First-principles data

Formula	Space group	Method	Density of electronic states at ε_F [per eV per atom]
monoclinic SnTaS4	No. 12	r2SCAN+rVV10	0.44